| Formula | Symmetry | Method | Unit cell volume [Å³] | Number of atoms in the cell |
|---|---|---|---|---|
| Cs₂AlInC₄O₁₂ | No. 2 | DFT-HSE06 | 285.6 | 20 |